DFT-HSE06 predicts that LuScAl2O6 (space group Pmn21) has a total spin moment of 0.00 μB per formula unit.

DFT-r2SCAN gives TiPtS₃Se (space group P3m1) a total magnetic moment of 0.33 μB/formula unit.

DFT-r2SCAN predicts that Cs₃K₃CoO₄ (space group P6₃mc) has a net moment per formula unit of 0.00 μB.

DFT-PBE predicts that Ge2V3C3Sn2 (space group P3m1) (remark: another spin order may be lower) has a total magnetic moment of 4.36 μB/formula unit.

r2SCAN+D4 gives Ge₅Te₄Se (space group R3m) a total spin moment of 0.00 μB per formula unit.

DFT-r2SCAN predicts that ScCuSi (space group Pmma) has a net magnetic moment of 0.00 μB per formula unit.

DFT-PBEsol gives Mn3Pd3Pt2Ni2 (space group P4mm) (remark: another spin order may be lower) a net magnetic moment of 12.54 μB per formula unit.

PBE+U predicts that NaCrRhO₄ (space group Imma) has a magnetic moment of 0.00 μB/formula unit.